Computed values

| Compound | Symmetry | System | Method | Result |
|---|---|---|---|---|
| CdHg2CaF8 | I-4m2 | - | r²SCAN | energy separation between the two highest valence bands 0.09 eV |
| KMo2P4O14 | P-1 | - | r²SCAN+U shifted to the HSE06 gap | calculated excess of the optical onset over the energy gap 0.50 eV; direct absorption onset at α = 10 μm⁻¹ 3.62 eV; coefficient of direct absorption for 589 nm light 0.00 per μm; photovoltaic efficiency limit of a 0.5 μm film from direct optical transitions 10.5 % |
| Ru2MgBaO8 | P-3 | - | r²SCAN | Pugh's ductility index (B/G) 1.07; vl 3.51 km s⁻¹; transverse sound velocity 2.26 km s⁻¹; average sound speed v_avg 2.48 km s⁻¹; characteristic Debye temperature Θ 296 K; minimum lattice thermal conductivity 0.72 W/m·K |
| SnTi4S8 | R-3m | (0001) surface plane, terminated by a half layer of Sn, with 4 S beneath | r²SCAN | direction-averaged surface stress (tensile positive) -0.3 N/m |